## silica(001) [I-42d]/cubic ruthenium monosilicide (100) interface
r2SCAN+rVV10 results
work of separation: 2.63 J m-2
minimum atom–atom distance between film and substrate: 1.70 Å
interface dipole (ID): 3.52 eV